Calculated properties

Within r²SCAN, CrMnP2 (Pmc21) is found to have an energy above hull of 23 meV/atom, a cohesive energy of 3.91 eV/atom, a states at Fermi level of 0.46 per eV per atom, an unenhanced Sommerfeld coefficient of 4.32 mJ/(mol K²) and a density of 5.01 g/cm³. La4GeAsSe2 (P2/m, monoclinic) was studied in r2SCAN+rVV10, where its energy above hull equals 2 meV/atom, its cohesive energy equals 5.59 eV/atom, its states at Fermi level equals 0.27 per eV per atom, its unenhanced Sommerfeld coefficient equals 5.12 mJ/(mol K²) and its density equals 6.11 g/cm³. Mn2Fe3Sn(PO4)6 (P1, triclinic) was studied in r2SCAN+U, where its energy above hull equals 30 meV/atom, its states at Fermi level equals 0.16 per eV per atom, its unenhanced Sommerfeld coefficient equals 13.7 mJ/(mol K²), its density equals 3.61 g/cm³ and its formation energy with spin-orbit coupling equals -2.240 eV/atom. intermetallic La2IrGa (P2_1/m, monoclinic) was studied in r²SCAN, where its energy above hull equals 38 meV/atom, its cohesive energy equals 5.20 eV/atom, its states at Fermi level equals 0.80 per eV per atom, its unenhanced Sommerfeld coefficient equals 7.56 mJ/(mol K²), its density equals 8.52 g/cm³ and its formation energy with spin-orbit coupling equals -0.730 eV/atom.